{"formula": "rhombohedral CsRu(PO4)2", "sg": "#148", "xc": "r2SCAN", "unit cell volume (hexagonal axes) [Å³]": 557.6, "number of atoms in the cell": 36}
{"formula": "monoclinic C10H10Cl4N4Zn", "sg": "#15", "xc": "r²SCAN+rVV10", "unit cell volume (Z = 4) [Å³]": 1385}
{"formula": "orthorhombic GeIrO4", "sg": "#65", "xc": "r2SCAN", "unit cell volume [Å³]": 121.1, "number of atoms in the cell": 12}
{"formula": "cubic B4AsP3", "sg": "#215", "xc": "PET-OMAD-S (machine-learned potential)", "unit cell volume [Å³]": 96.23, "number of formula units Z": 1}